Computed values

At the r²SCAN level, Sc2Hf3Si4 (space group P2_1/c, No. 14) shows a density of electronic states at ε_F of 0.59 per eV per atom. According to r²SCAN+U, Sr3Mn2AlO9 (space group P-3m1, No. 164) has a density of electronic states at ε_F of 0.29 per eV per atom. According to r²SCAN, Ti3V3C (space group Fd-3m, No. 227) has a density of electronic states at ε_F of 0.98 per eV per atom. According to r²SCAN, AuInSn (space group F-43m, No. 216) has a density of electronic states at ε_F of 0.31 per eV per atom. According to r²SCAN+rVV10, Pt2IrSe6 (space group C2/m, No. 12) has a density of electronic states at ε_F of 0.31 per eV per atom. According to r²SCAN, Mg6Pd2In (space group Immm, No. 71) has a density of electronic states at ε_F of 0.32 per eV per atom. At the r²SCAN level, NiIrGa (space group C2/m, No. 12) shows a density of electronic states at ε_F of 0.45 per eV per atom. At the r²SCAN level, NaAuIn2 (space group Cmcm) shows a density of electronic states at ε_F of 0.31 per eV per atom. At the r²SCAN level, Tb5Tl3 (space group P6_3/mcm, No. 193) shows a density of electronic states at ε_F of 1.13 per eV per atom. According to r²SCAN+rVV10, La4SnBiSe2 (space group P2/m, No. 10) has a density of electronic states at ε_F of 0.32 per eV per atom. According to r²SCAN, HfTi4Mn (space group C2/m) has a density of electronic states at ε_F of 0.71 per eV per atom. According to r²SCAN, MnFe2Co3 (space group P4/mmm) has a density of electronic states at ε_F of 0.15 per eV per atom. At the r²SCAN level, Ta3Ir5 (space group Cmmm, No. 65) shows a density of electronic states at ε_F of 0.56 per eV per atom. At the r²SCAN level, Ba2Au3Zn6 (space group P-62m) shows a density of electronic states at ε_F of 0.47 per eV per atom. At the r²SCAN level, Pd4AgGa (space group Cmmm, No. 65) shows a density of electronic states at ε_F of 0.33 per eV per atom. According to r²SCAN, YCoGa6 (space group P4/mmm, No. 123) has a density of electronic states at ε_F of 0.32 per eV per atom.